According to r²SCAN, YAu6Ga in No. 12 has a volume per atom of 18.5 Å³/atom.
According to r²SCAN, TiSnPtTe6 in Cm has a volume per atom of 30.9 Å³/atom.
According to rev-vdW-DF2, the (1 0 0) facet of TiRh2 in No. 65 (film 7.6 angstroms in thickness) (remark: doubtful: it includes the strain energy of another functional's geometry) has a surface energy of 2.69 J/m².
According to vdW-DF-C09, Ir2NiCuAl6 in Amm2 has an electronic density of states near the Fermi level (within about 0.2 eV) of 0.338 states/eV per atom.
At the r²SCAN+rVV10 level, AgAuTeSe3 in P21/m shows an Ag 4d partial density of states at the Fermi level per eV per Ag atom of 0.010, an Au 5d partial density of states at the Fermi level per eV per Au atom of 0.013, a Te 5s partial density of states at the Fermi level per eV per Te atom of 0.00, a Te 5p partial density of states at the Fermi level per eV per Te atom of 0.032 and a Se 4p partial density of states at the Fermi level per eV per Se atom of 0.024.
According to r²SCAN, TaPd9Ga2 in No. 123 (remark: metallic, and in good metals electrons carry most of the heat) has a B/G of 2.73, a compressional wave velocity of 4.81 km s⁻¹, a transverse sound velocity of 2.39 km s⁻¹, a mean sound speed of 2.68 km s⁻¹, a θ_D of 325 K and a κ_ph,min of 0.88 W/m-K.
According to G0W0+BSE, POFCl2 in No. 14 (P = 6 GPa) has a lowest direct exciton binding energy of 2.309 eV, an optical gap (lowest bright exciton) of 7.394 eV and an index of refraction at 589 nm (excitons included) of 1.718.
At the r²SCAN+rVV10 level, the Pm-3m TiIr3(100)/P-43m Cu3NbSe4(100) interface (remark: this method failed a lab check: work of separation) shows a work per unit area to separate the interface into two free surfaces of 2.35 J/m².
At the r²SCAN level, MgNiRuGe in No. 216 shows an elastic shear modulus of 63.6 GPa, an elastic modulus of 170 GPa, a Poisson ratio (ν) of 0.33, a crystallographic density D_x of 8.11 g/cm³, a bulk modulus under hydrostatic loading of 171 GPa and a universal anisotropy index A^U of 0.60.
According to r²SCAN, Y2Ni4Ga3Al in No. 115 has an average atomic basin volume of yttrium from Bader analysis of 15.2 Å3, an average atomic basin volume of nickel from Bader analysis of 17.7 Å3, an average atomic basin volume of gallium from Bader analysis of 16.7 Å3 and an average atomic basin volume of aluminum from Bader analysis of 9.2 Å3.
According to HSE06, MgAlAsSe in No. 25 has a computed energy gap of 2.35 eV.
At the r²SCAN level, LaPd2PtP in No. 129 shows an average interband ε₂ between 800 and 2500 nm of 34.
At the r²SCAN level, Tb3Ir2Ge3 in No. 63 shows a CIELAB lightness of 71, a CIE 1976 a* coordinate of 4, a b* of -2 and a CIELAB chroma C* of 5.
According to r²SCAN, Hf2TaPd in No. 123 has an electronic DOS at the Fermi energy of 0.67 per eV per atom.
According to HSE06, Ra2CuO3 in No. 71 has a computed lowest direct bandgap of 2.92 eV and a computed electronic band gap E_g with SOC included of 2.48 eV.
At the r²SCAN level, Pd8SnBi2 in No. 12 shows a bare Drude plasma energy of 4.65 eV, a smallest principal Drude plasma energy ħω_p of 3.98 eV, a localized surface plasmon resonance quality factor −ε_1/ε_2 at 633 nm of 0.37, an opaque-surface solar absorptance α_sol of 36 %, a daylight transmittance of a 10 nm film of 25 % and a hyperbolic bandwidth of 0.00 eV.